Simulation summary

[r²SCAN] Ba3Pd9SbP2 [P-3m1]: free-carrier plasma energy without interband screening = 1.66 eV, smallest principal Drude plasma energy ħω_p = 1.29 eV, first (lowest) plasmon energy = 10.15 eV, absorptance averaged over the solar spectrum in the opaque limit = 56 %, daylight transmittance of a 10 nm film = 40 %, spectral width of the hyperbolic regime = 0.00 eV
[r²SCAN] Mg6Zn2Ga [Immm, #71]: free-carrier plasma energy without interband screening = 5.61 eV, smallest principal Drude plasma energy ħω_p = 5.41 eV, first (lowest) plasmon energy = 11.84 eV, −ε′/ε″ (633 nm) = 1.5, absorptance averaged over the solar spectrum in the opaque limit = 17 %, daylight transmittance of a 10 nm film = 16 %
[r²SCAN] AuBiAs [P3m1, #156]: free-carrier plasma energy without interband screening = 7.63 eV, smallest principal Drude plasma energy ħω_p = 6.91 eV, first (lowest) plasmon energy = 11.58 eV, −ε′/ε″ (633 nm) = 1.7, absorptance averaged over the solar spectrum in the opaque limit = 16 %, daylight transmittance of a 10 nm film = 14 %
[r²SCAN] BaRh2GaAs [I4mm, #107]: free-carrier plasma energy without interband screening = 3.08 eV, smallest principal Drude plasma energy ħω_p = 2.65 eV, first (lowest) plasmon energy = 10.99 eV, −ε′/ε″ (633 nm) = 0.05, absorptance averaged over the solar spectrum in the opaque limit = 50 %, daylight transmittance of a 10 nm film = 34 %
[r²SCAN] Eu2PdSi3 [P6/mmm, #191]: free-carrier plasma energy without interband screening = 2.34 eV, smallest principal Drude plasma energy ħω_p = 2.18 eV, first (lowest) plasmon energy = 14.55 eV, absorptance averaged over the solar spectrum in the opaque limit = 55 %, daylight transmittance of a 10 nm film = 34 %, spectral width of the hyperbolic regime = 0.00 eV
[r²SCAN] SrMg2Ag4Zn [R-3m, #166]: free-carrier plasma energy without interband screening = 5.98 eV, smallest principal Drude plasma energy ħω_p = 4.79 eV, first (lowest) plasmon energy = 8.09 eV, −ε′/ε″ (633 nm) = 1.1, absorptance averaged over the solar spectrum in the opaque limit = 22 %, daylight transmittance of a 10 nm film = 33 %
[r²SCAN] Sc4NiRh3 [P4/mmm, #123]: free-carrier plasma energy without interband screening = 4.52 eV, smallest principal Drude plasma energy ħω_p = 3.96 eV, first (lowest) plasmon energy = 11.34 eV, −ε′/ε″ (633 nm) = 0.53, absorptance averaged over the solar spectrum in the opaque limit = 41 %, daylight transmittance of a 10 nm film = 48 %
[r²SCAN] Ni2PdZn8 [Cmmm, #65]: free-carrier plasma energy without interband screening = 6.42 eV, smallest principal Drude plasma energy ħω_p = 6.11 eV, first (lowest) plasmon energy = 13.57 eV, −ε′/ε″ (633 nm) = 0.84, absorptance averaged over the solar spectrum in the opaque limit = 30 %, daylight transmittance of a 10 nm film = 36 %
[r²SCAN+rVV10] PtSnBi3 [C2/m, #12]: free-carrier plasma energy without interband screening = 3.57 eV, smallest principal Drude plasma energy ħω_p = 3.32 eV, first (lowest) plasmon energy = 13.73 eV, −ε′/ε″ (633 nm) = 0.23, absorptance averaged over the solar spectrum in the opaque limit = 34 %, daylight transmittance of a 10 nm film = 14 %
[r²SCAN] Y2RhPd3Ga4 [P-4m2]: free-carrier plasma energy without interband screening = 4.87 eV, smallest principal Drude plasma energy ħω_p = 4.17 eV, first (lowest) plasmon energy = 13.60 eV, −ε′/ε″ (633 nm) = 0.73, absorptance averaged over the solar spectrum in the opaque limit = 35 %, daylight transmittance of a 10 nm film = 36 %
[r²SCAN] ScRhSn4 [I4/mcm, #140]: free-carrier plasma energy without interband screening = 2.98 eV, smallest principal Drude plasma energy ħω_p = 2.92 eV, first (lowest) plasmon energy = 14.83 eV, absorptance averaged over the solar spectrum in the opaque limit = 41 %, daylight transmittance of a 10 nm film = 21 %, spectral width of the hyperbolic regime = 0.00 eV
[r²SCAN] Ba2AuZnGe2 [P-6m2, #187]: free-carrier plasma energy without interband screening = 3.20 eV, smallest principal Drude plasma energy ħω_p = 0.54 eV, first (lowest) plasmon energy = 10.75 eV, −ε′/ε″ (633 nm) = 0.05, absorptance averaged over the solar spectrum in the opaque limit = 54 %, daylight transmittance of a 10 nm film = 40 %